Computed values

At the r²SCAN+rVV10 level, Fm-3m Au(110) on R-3c Ba3W2O9(01-12) (remark: this method failed a lab check: work of separation) shows an interfacial work of separation of 0.604 J m-2.